Mg1 O2 Zn1 [P-4m2], -1% biaxial strain in the (001) plane
functional: r2SCAN
strain normal to the (001) plane: 1.423 %